With MACE-MPA-0 (machine-learned potential), we obtain for orthorhombic WMn in Cmmm, No. 65 a conventional cell volume of 55.93 Å³ and a number of formula units Z of 2.
Calculations on Ir4Tl4AlB in C2/m with r2SCAN+D3(BJ) yield a unit cell volume of 350.8 Å³ and a number of formula units Z of 2.